| crystal | symmetry | theory | CIELAB lightness L* | CIELAB red-green coordinate a* | colour coordinate b* | C*ab |
|---|---|---|---|---|---|---|
| orthorhombic CaAuGa3 | Cmcm | DFT (r2SCAN) | 80 | -2 | 2 | 3 |